Formula & Symmetry & Method & Remark & Result \\
\hline
cerium tetrabromide & No. 13 & r²SCAN+rVV10 & - & unit cell volume 351.0 Å³; number of formula units Z 2 \\
CdCr$_2$VO$_6$ & No. 146 & PBEsol & - & conventional cell volume (hexagonal axes) 307.3 Å³; number of formula units Z 3; volume per atom 10.24 Å³ \\
V$_6$IrSi & No. 200 & r2SCAN & - & conventional cell volume (8 atoms) 105.1 Å³ \\
AgCuCdSiTe$_4$ & No. 82 & PBEsol & - & cell volume V 461.0 Å³; number of atoms in the cell 16 \\
Ga2Al4O9 & C2/m & r2SCAN & - & volume of the unit cell 580.2 Å³; number of atoms in the cell 60 \\
Hf$_2$PdIn & No. 123 & r²SCAN-L & - & unit cell volume 78.86 Å³; number of atoms in the cell 4; volume per atom 19.71 Å³ \\
AgAsBr4 & C2/m & MACE-MPA-0+D3(BJ) (machine-learned potential) & - & unit cell volume 337.5 Å³; number of formula units Z 2; volume per atom 28.12 Å³ \\
magnesium perchlorate & No. 14 & r²SCAN+rVV10 & - & volume of the unit cell (22 atoms) 285.8 Å³ \\
LiSbS$_2$ & No. 15 & r2SCAN & - & cell volume (16 atoms) 345.3 Å³; volume per atom 21.58 Å³ \\
SbBrF$_2$ & No. 29 & r2SCAN & - & unit cell volume (Z = 4) 376.0 Å³ \\
IrB3 & P-6m2 & PET-OMat-S (machine-learned potential) & - & cell volume 34.30 Å³; number of formula units Z 1 \\
yttrium phosphate & No. 63 & r2SCAN & - & cell volume (24 atoms) 290.4 Å³; volume per atom 12.10 Å³ \\
LaBiO$_3$ & No. 156 & r2SCAN & - & cell volume 80.90 Å³; number of formula units Z 1; volume per atom 16.18 Å³ \\
BaSrAu2 & P4/mmm & HSE12s+SOC & - & unit cell volume 120.9 Å³; number of atoms in the cell 4; volume per atom 30.23 Å³ \\
CsRbNaSb & No. 164 & HSEsol & - & unit cell volume (Z = 2) 335.8 Å³ \\
CH$_4$N$_2$Te & No. 129 & rev-vdW-DF2 & - & volume of the conventional unit cell 215.9 Å³; number of atoms in the cell 16; volume per atom 13.49 Å³ \\
TiV$_2$O$_6$ & No. 84 & r²SCAN+U & - & conventional cell volume (36 atoms) 364.0 Å³ \\
MgZn3O4 & P-43m & r2SCAN & - & volume of the unit cell 94.56 Å³; number of formula units Z 1 \\
TiVTaC$_3$ & No. 44 & SevenNet-l3i5 (machine-learned potential) & - & volume of the unit cell (12 atoms) 122.7 Å³ \\
YAu$_2$ & No. 139 & PET-OMAD-S (machine-learned potential) & - & unit cell volume 120.8 Å³; number of atoms in the cell 6 \\
ScNb$_3$C$_3$ & No. 221 & r2SCAN & - & cell volume (7 atoms) 89.81 Å³ \\
AuInTe$_2$ & No. 156 & PBEsol & - & volume of the unit cell (Z = 1) 130.9 Å³ \\
CoCd & P-6m2 & optB86b-vdW & - & unit-cell volume 30.46 Å³; number of atoms in the cell 2 \\
CaLaC & No. 160 & r2SCAN & - & volume of the conventional unit cell (hexagonal axes, 9 atoms) 253.6 Å³; volume per atom 28.18 Å³ \\
RbAs3O6 & P-1 & HSEsol & - & volume of the unit cell 696.4 Å³; number of atoms in the cell 40 \\
InS$_2$ & No. 164 & PBEsol & - & volume of the unit cell 60.49 Å³; number of formula units Z 1 \\
HfZrB & No. 12 & PET-OMAD-S (machine-learned potential) & - & cell volume 195.1 Å³; number of formula units Z 4; volume per atom 16.26 Å³ \\
Ta$_2$TiGe$_2$Si$_4$ & No. 21 & SevenNet-l3i5 (machine-learned potential) & - & unit cell volume 273.4 Å³; number of atoms in the cell 18 \\
Ca2MgMoO6 & C2/m & PBEsol & - & unit cell volume 229.8 Å³; number of formula units Z 2 \\
GeCd$_2$Zn$_5$O$_8$ & No. 156 & PBEsol & - & cell volume V 211.5 Å³; number of formula units Z 1 \\
Sr$_2$ZrTiO$_6$ & No. 38 & rigid-ion Morse (force field) & doubtful & unit cell volume 266.3 Å³; number of formula units Z 2 \\
HfTiZr2O8 & P-42m & PET-MAD-S 1.6 (machine-learned potential) & - & unit cell volume 130.1 Å³; number of formula units Z 1; volume per atom 10.84 Å³ \\